Computed values

Mg₂RuIrSn₄ [Amm2]
functional: r2SCAN
ruthenium 4d density of states at the Fermi energy per eV per ruthenium atom: 0.67
iridium 5d density of states at the Fermi energy per eV per iridium atom: 0.27
tin 5s density of states at the Fermi energy per eV per tin atom: 0.036
tin 5p density of states at the Fermi energy per eV per tin atom: 0.29

Sr₅Ca₂Zn [Pbam]
functional: r2SCAN
strontium 4d density of states at the Fermi energy per eV per strontium atom: 0.75
calcium 3d density of states at the Fermi energy per eV per calcium atom: 0.56
zinc 3d density of states at the Fermi energy per eV per zinc atom: 0.006

LaPtGa3 [I-4m2]
functional: r2SCAN
lanthanum 5d density of states at the Fermi energy per eV per lanthanum atom: 0.62
lanthanum 4f density of states at the Fermi energy per eV per lanthanum atom: 0.084
platinum 5d density of states at the Fermi energy per eV per platinum atom: 0.29
gallium 4s density of states at the Fermi energy per eV per gallium atom: 0.032
gallium 4p density of states at the Fermi energy per eV per gallium atom: 0.26

Cs2MgU2Te6 [C2/m]
functional: r2SCAN+rVV10
uranium 6d density of states at the Fermi energy per eV per uranium atom: 0.048
uranium 5f density of states at the Fermi energy per eV per uranium atom: 0.70
tellurium 5s density of states at the Fermi energy per eV per tellurium atom: 0.003
tellurium 5p density of states at the Fermi energy per eV per tellurium atom: 0.044